BaSrPuN3 in #15 was studied in r²SCAN shifted to the HSE06 gap, where its calculated absorption edge offset above E_g equals 0.10 eV, its photon energy at which the direct absorption coefficient reaches 10 μm⁻¹ equals 1.53 eV, its direct contribution to the absorption coefficient at 589 nm equals 16 per μm and its ideal solar cell efficiency for a 0.5 μm thick absorber with direct absorption only equals 29.4 %.
Within r²SCAN+rVV10 shifted to the HSE06 gap, Rb3Ge2Br5Cl2 in #139 is found to have a calculated absorption edge offset above E_g of 0.00 eV, a photon energy at which the direct absorption coefficient reaches 10 μm⁻¹ of 2.04 eV, a direct contribution to the absorption coefficient at 589 nm of 13 per μm and an ideal solar cell efficiency for a 0.5 μm thick absorber with direct absorption only of 33.5 %.
Within r²SCAN+U shifted to the HSE06 gap, NaSr2UF8 in I4/mmm is found to have a calculated absorption edge offset above E_g of 0.99 eV, a photon energy at which the direct absorption coefficient reaches 10 μm⁻¹ of 8.45 eV, a direct contribution to the absorption coefficient at 589 nm of 0.00 per μm and an ideal solar cell efficiency for a 0.5 μm thick absorber with direct absorption only of 1.3 %.
Within r²SCAN shifted to the HSE06 gap, RhAs2 in P21/c is found to have a calculated absorption edge offset above E_g of 0.09 eV, a photon energy at which the direct absorption coefficient reaches 10 μm⁻¹ of 1.24 eV, a direct contribution to the absorption coefficient at 589 nm of 34 per μm and an ideal solar cell efficiency for a 0.5 μm thick absorber with direct absorption only of 21.9 %.
RbAg2F4 in #15 was studied in r²SCAN shifted to the HSE06 gap, where its calculated absorption edge offset above E_g equals 0.02 eV, its photon energy at which the direct absorption coefficient reaches 10 μm⁻¹ equals 1.77 eV and its ideal solar cell efficiency for a 0.5 μm thick absorber with direct absorption only equals 24.7 %.
Within r²SCAN shifted to the HSE06 gap, Na5CuO4 in #129 is found to have a calculated absorption edge offset above E_g of 0.70 eV, a photon energy at which the direct absorption coefficient reaches 10 μm⁻¹ of 3.07 eV, a direct contribution to the absorption coefficient at 589 nm of 0.00 per μm and an ideal solar cell efficiency for a 0.5 μm thick absorber with direct absorption only of 5.5 %.
Li4SrAs2 in #166 was studied in r²SCAN shifted to the HSE06 gap, where its calculated absorption edge offset above E_g equals 0.95 eV, its photon energy at which the direct absorption coefficient reaches 10 μm⁻¹ equals 2.68 eV, its direct contribution to the absorption coefficient at 589 nm equals 0.00 per μm and its ideal solar cell efficiency for a 0.5 μm thick absorber with direct absorption only equals 9.0 %.
C14H18N2S6 in #2 was studied in r²SCAN+rVV10 shifted to the HSE06 gap, where its calculated absorption edge offset above E_g equals 0.12 eV, its photon energy at which the direct absorption coefficient reaches 10 μm⁻¹ equals 1.92 eV and its ideal solar cell efficiency for a 0.5 μm thick absorber with direct absorption only equals 24.5 %.
YTiO3 in #9 was studied in r²SCAN+U shifted to the HSE06 gap, where its calculated absorption edge offset above E_g equals 0.22 eV, its direct contribution to the absorption coefficient at 589 nm equals 5.9 per μm and its ideal solar cell efficiency for a 0.5 μm thick absorber with direct absorption only equals 23.1 %.
Within r²SCAN+rVV10 shifted to the HSE06 gap, CuSe6Cl2 in P-1 is found to have a calculated absorption edge offset above E_g of 0.07 eV, a photon energy at which the direct absorption coefficient reaches 10 μm⁻¹ of 1.54 eV, a direct contribution to the absorption coefficient at 589 nm of 5.1 per μm and an ideal solar cell efficiency for a 0.5 μm thick absorber with direct absorption only of 30.9 %.
Within r²SCAN+rVV10 shifted to the HSE06 gap, K2Cr2USe6 in #12 is found to have a calculated absorption edge offset above E_g of 0.31 eV, a photon energy at which the direct absorption coefficient reaches 10 μm⁻¹ of 2.65 eV, a direct contribution to the absorption coefficient at 589 nm of 3.0 per μm and an ideal solar cell efficiency for a 0.5 μm thick absorber with direct absorption only of 19.8 %.
Within r²SCAN+rVV10 shifted to the HSE06 gap, Tl2ScNpS4 in #10 is found to have a calculated absorption edge offset above E_g of 0.36 eV, a photon energy at which the direct absorption coefficient reaches 10 μm⁻¹ of 1.97 eV, a direct contribution to the absorption coefficient at 589 nm of 16 per μm and an ideal solar cell efficiency for a 0.5 μm thick absorber with direct absorption only of 20.0 %.
Within r²SCAN shifted to the HSE06 gap, Sr3MnN3 in #63 is found to have a calculated absorption edge offset above E_g of 0.44 eV, a photon energy at which the direct absorption coefficient reaches 10 μm⁻¹ of 2.38 eV, a direct contribution to the absorption coefficient at 589 nm of 7.4 per μm and an ideal solar cell efficiency for a 0.5 μm thick absorber with direct absorption only of 19.1 %.
Within r²SCAN+rVV10 shifted to the HSE06 gap, CsHgAuSe2 in #67 is found to have a calculated absorption edge offset above E_g of 0.31 eV, a photon energy at which the direct absorption coefficient reaches 10 μm⁻¹ of 2.83 eV, a direct contribution to the absorption coefficient at 589 nm of 0.00 per μm and an ideal solar cell efficiency for a 0.5 μm thick absorber with direct absorption only of 12.8 %.
Within r²SCAN+rVV10 shifted to the HSE06 gap, In2USnCl8 in P-1 is found to have a calculated absorption edge offset above E_g of 0.11 eV, a photon energy at which the direct absorption coefficient reaches 10 μm⁻¹ of 4.54 eV, a direct contribution to the absorption coefficient at 589 nm of 0.00 per μm and an ideal solar cell efficiency for a 0.5 μm thick absorber with direct absorption only of 8.1 %.
Within r²SCAN+rVV10 shifted to the HSE06 gap, Cs2CdNp2Se6 in #12 is found to have a calculated absorption edge offset above E_g of 0.23 eV, a photon energy at which the direct absorption coefficient reaches 10 μm⁻¹ of 2.66 eV, a direct contribution to the absorption coefficient at 589 nm of 0.00 per μm and an ideal solar cell efficiency for a 0.5 μm thick absorber with direct absorption only of 12.6 %.
Within r²SCAN shifted to the HSE06 gap, AuScSnS3 in #63 is found to have a calculated absorption edge offset above E_g of 0.72 eV, a photon energy at which the direct absorption coefficient reaches 10 μm⁻¹ of 1.97 eV, a direct contribution to the absorption coefficient at 589 nm of 27 per μm and an ideal solar cell efficiency for a 0.5 μm thick absorber with direct absorption only of 13.8 %.
Within r²SCAN+rVV10 shifted to the HSE06 gap, HgHfS2 in #156 is found to have a calculated absorption edge offset above E_g of 0.34 eV, a photon energy at which the direct absorption coefficient reaches 10 μm⁻¹ of 2.22 eV, a direct contribution to the absorption coefficient at 589 nm of 8.2 per μm and an ideal solar cell efficiency for a 0.5 μm thick absorber with direct absorption only of 4.1 %.
K2Cd2TeSe2 in C2/m was studied in r²SCAN+rVV10 shifted to the HSE06 gap, where its calculated absorption edge offset above E_g equals 1.11 eV, its photon energy at which the direct absorption coefficient reaches 10 μm⁻¹ equals 2.99 eV, its direct contribution to the absorption coefficient at 589 nm equals 0.91 per μm and its ideal solar cell efficiency for a 0.5 μm thick absorber with direct absorption only equals 18.3 %.
KWF5 in C2/c was studied in r²SCAN+U shifted to the HSE06 gap, where its calculated absorption edge offset above E_g equals 1.64 eV, its photon energy at which the direct absorption coefficient reaches 10 μm⁻¹ equals 4.27 eV, its direct contribution to the absorption coefficient at 589 nm equals 0.00 per μm and its ideal solar cell efficiency for a 0.5 μm thick absorber with direct absorption only equals 0.2 %.
Within r²SCAN+rVV10 shifted to the HSE06 gap, Rb2PbNp2Se6 in #12 is found to have a calculated absorption edge offset above E_g of 0.15 eV, a photon energy at which the direct absorption coefficient reaches 10 μm⁻¹ of 2.79 eV, a direct contribution to the absorption coefficient at 589 nm of 4.3 per μm and an ideal solar cell efficiency for a 0.5 μm thick absorber with direct absorption only of 22.1 %.
Ag2Sc2SnS6 in #12 was studied in r²SCAN shifted to the HSE06 gap, where its calculated absorption edge offset above E_g equals 0.26 eV, its photon energy at which the direct absorption coefficient reaches 10 μm⁻¹ equals 2.54 eV, its direct contribution to the absorption coefficient at 589 nm equals 1.6 per μm and its ideal solar cell efficiency for a 0.5 μm thick absorber with direct absorption only equals 20.6 %.
Ba3CrSn2O9 in #12 was studied in r²SCAN+U shifted to the HSE06 gap, where its calculated absorption edge offset above E_g equals 0.52 eV, its photon energy at which the direct absorption coefficient reaches 10 μm⁻¹ equals 3.63 eV, its direct contribution to the absorption coefficient at 589 nm equals 0.00 per μm and its ideal solar cell efficiency for a 0.5 μm thick absorber with direct absorption only equals 8.5 %.
Within r²SCAN shifted to the HSE06 gap, Sr2PdO4 in Pbam is found to have a calculated absorption edge offset above E_g of 0.28 eV, a photon energy at which the direct absorption coefficient reaches 10 μm⁻¹ of 3.42 eV, a direct contribution to the absorption coefficient at 589 nm of 0.00 per μm and an ideal solar cell efficiency for a 0.5 μm thick absorber with direct absorption only of 11.8 %.
LaZnSbO in #166 was studied in r²SCAN shifted to the HSE06 gap, where its calculated absorption edge offset above E_g equals 0.59 eV, its photon energy at which the direct absorption coefficient reaches 10 μm⁻¹ equals 2.26 eV, its direct contribution to the absorption coefficient at 589 nm equals 2.9 per μm and its ideal solar cell efficiency for a 0.5 μm thick absorber with direct absorption only equals 17.2 %.
Ca2CuZn2P3 in #194 was studied in r²SCAN shifted to the HSE06 gap, where its calculated absorption edge offset above E_g equals 1.45 eV, its photon energy at which the direct absorption coefficient reaches 10 μm⁻¹ equals 2.78 eV, its direct contribution to the absorption coefficient at 589 nm equals 0.37 per μm and its ideal solar cell efficiency for a 0.5 μm thick absorber with direct absorption only equals 6.7 %.
CsHg2MnCl8 in #2 was studied in r²SCAN+U+rVV10 shifted to the HSE06 gap, where its calculated absorption edge offset above E_g equals 0.12 eV, its photon energy at which the direct absorption coefficient reaches 10 μm⁻¹ equals 4.48 eV, its direct contribution to the absorption coefficient at 589 nm equals 0.00 per μm and its ideal solar cell efficiency for a 0.5 μm thick absorber with direct absorption only equals 8.4 %.
trigonal Ge4Sb2Te7 was studied in r²SCAN+rVV10 shifted to the HSE06 gap, where its calculated absorption edge offset above E_g equals 0.05 eV, its photon energy at which the direct absorption coefficient reaches 10 μm⁻¹ equals 1.07 eV, its direct contribution to the absorption coefficient at 589 nm equals 150 per μm and its ideal solar cell efficiency for a 0.5 μm thick absorber with direct absorption only equals 15.8 %.
Y3BiSe6 in #11 was studied in r²SCAN+rVV10 shifted to the HSE06 gap, where its calculated absorption edge offset above E_g equals 0.17 eV, its photon energy at which the direct absorption coefficient reaches 10 μm⁻¹ equals 2.80 eV, its direct contribution to the absorption coefficient at 589 nm equals 0.00 per μm and its ideal solar cell efficiency for a 0.5 μm thick absorber with direct absorption only equals 15.2 %.
Within r²SCAN shifted to the HSE06 gap, Fr4RhO5 in I4 is found to have a calculated absorption edge offset above E_g of 0.02 eV, a photon energy at which the direct absorption coefficient reaches 10 μm⁻¹ of 2.18 eV, a direct contribution to the absorption coefficient at 589 nm of 0.00 per μm and an ideal solar cell efficiency for a 0.5 μm thick absorber with direct absorption only of 19.4 %.
Within r²SCAN+rVV10 shifted to the HSE06 gap, Fr2Cd2Te3 in C2/m is found to have a calculated absorption edge offset above E_g of 0.09 eV, a photon energy at which the direct absorption coefficient reaches 10 μm⁻¹ of 2.81 eV, a direct contribution to the absorption coefficient at 589 nm of 1.3 per μm and an ideal solar cell efficiency for a 0.5 μm thick absorber with direct absorption only of 24.3 %.
Within r²SCAN shifted to the HSE06 gap, CaCoN in P42/mmc is found to have a calculated absorption edge offset above E_g of 0.01 eV, a photon energy at which the direct absorption coefficient reaches 10 μm⁻¹ of 1.03 eV, a direct contribution to the absorption coefficient at 589 nm of 22 per μm and an ideal solar cell efficiency for a 0.5 μm thick absorber with direct absorption only of 24.3 %.